Computed values

Formula, Symmetry, Functional, Remark, Magnetic moment [μB/formula unit]
Sb6Te13, "P-3m1, #164", rev-vdW-DF2, -, 0.00
Ca4ZnO5, "C2/m, #12", r²SCAN, -, 0.00
Pt2Co21B6, Fm-3m, GGA-PBEsol, another spin order may be lower, 25.73
alpha-CsReO4, I41/amd, r²SCAN, -, 0.00
α-gallium(III) oxide, "R-3c, #167", r2SCAN+rVV10, -, 0.00
Sr3Hg2Tl, "Cmmm, #65", r2SCAN+rVV10, -, 0.00
BaFeF4, "Cmc21, #36", r²SCAN, -, 0.00
K6Yb3P5S20, C2/c, revPBE, -, 3.00
rock-salt gadolinium monosulfide, -, GGA-PBE, -, 0.00
CaBi2, Cmmm, r²SCAN, -, 0.00
Rh2ZrS5, "C2/c, #15", r2SCAN+rVV10, -, 0.00
Tl5InTe3, "P31m, #157", r2SCAN+rVV10, -, 0.00
YTeS, "Cmce, #64", r²SCAN, -, 0.00
Mn2Fe3VO8, "R-3m, #166", r2SCAN+U, -, 3.00
KMo(AsO4)2, "C2/m, #12", r2SCAN+U, -, 0.00
Cs3Na2ScF9, P-3m1, r²SCAN, -, 1.00
LaCuF6, "R-3, #148", r²SCAN, -, 0.00
Ru2CoPt4Ag, "P4/mmm, #123", HSE, another spin order may be lower, 9.22
Mn3PtC, "P4/mmm, #123", r²SCAN, the magnetic order is undecided, 0.00
W2HI2Br3, C2/m, r2SCAN+U+rVV10, -, 0.00
MnCo3Ga4, "P4/mmm, #123", AM05, -, 2.42
Mn2PdAg3O6, "C2/m, #12", r²SCAN, -, 0.00
VSnS2Se2, P-3m1, DFT-LDA, another spin order may be lower, 1.00
Tl3InCl4, "P4mm, #99", r2SCAN+rVV10, -, 0.00